{"formula": "PNO", "sg": "Cc", "xc": "DD-r2SCANH", "calculated smallest direct gap [eV]": 9.021}
{"formula": "Ge4S7Sb2", "sg": "R-3m", "case": "-3% uniaxial deformation along [1-100]", "xc": "HSE", "calculated smallest direct gap [eV]": 0.490}
{"formula": "Cs3GaO6Tl2", "sg": "C2/m", "case": "(010) biaxial strain, ε = +0.75%", "xc": "HSE", "calculated smallest direct gap [eV]": 2.542, "E_strain [meV/atom]": 0.557, "⟨σ_∥⟩ (tension positive) [GPa]": 0.842}
{"formula": "CdHgSe4Zn2", "sg": "P3m1", "xc": "DD-PBE0", "calculated smallest direct gap [eV]": 0.952}
{"formula": "AuI4Tl", "sg": "C2/m", "case": "P = 0.5 GPa", "xc": "WC", "calculated smallest direct gap [eV]": 0.514}
{"formula": "Ag3AsS4 (silver thioarsenate)", "sg": "Pmn2_1", "case": "(100) biaxial strain, ε_∥ = +2%, ε_⊥ = 0", "xc": "HSE", "calculated smallest direct gap [eV]": 1.635, "direction-averaged hole mass m_h (harmonic mean) [m₀]": 0.936, "E_strain [meV/atom]": 6.151, "⟨σ_∥⟩ (tension positive) [GPa]": 2.095}
{"formula": "As4BeMgPb2", "sg": "I-4", "xc": "HISS", "calculated smallest direct gap [eV]": 0.701, "direction-averaged hole mass m_h (harmonic mean) [m₀]": 0.133}
{"formula": "Mo3S4SeTe", "sg": "Cm", "case": "P = 6 GPa", "xc": "LDA", "calculated smallest direct gap [eV]": 1.122}
{"formula": "gamma-indium sulfide", "sg": "P-3m1", "lab value": "In2S3 (β, I41/amd): smallest direct gap = 2.03 eV (300 K, optical)", "xc": "rMGGAC", "calculated smallest direct gap [eV]": 1.762}
{"formula": "C2H7N3O2", "sg": "P-1", "case": "P = 1 GPa", "xc": "HSE06+D3(BJ)", "calculated smallest direct gap [eV]": 5.196, "direction-averaged hole mass m_h (harmonic mean) [m₀]": 3.269}
{"formula": "AsAuSn", "sg": "R3m", "xc": "OFR2", "calculated smallest direct gap [eV]": 0.952}
{"formula": "RbK2Cu3P2", "sg": "R-3m", "xc": "PBE0", "calculated smallest direct gap [eV]": 2.842}